DFT results

Crystal  Symmetry  Functional  Remark  Result
ZnInON  Pca2₁, #29  DFT (r2SCAN)  signs depend on the cell's orientation  piezoelectric constant e15 0.40 C/m2; piezoelectric constant e24 0.40 C/m2; piezoelectric constant e31 0.65 C/m2; piezoelectric constant e32 0.69 C/m2; piezoelectric constant e33 -1.37 C/m2
NaNiIO₆  P312, #149  DFT (r2SCAN)  signs depend on the cell's orientation  piezoelectric constant e14 0.01 C/m2; piezoelectric constant e22 -0.26 C/m2